First-principles data

monoclinic MnSc2Se2S2 (space group No. 8) by r2SCAN → volume of the unit cell 302.4 Å³, number of atoms in the cell 14
orthorhombic Ca3Cu7Ge4 (space group No. 44) by r2SCAN → cell volume V 464.5 Å³, number of atoms in the cell 28
trirutile nickel tantalate by r2SCAN → unit cell volume (Z = 2) 203.0 Å³
TiMn2 Laves phase by r2SCAN → cell volume V 170.2 Å³, number of atoms in the cell 12, volume per atom 14.18 Å³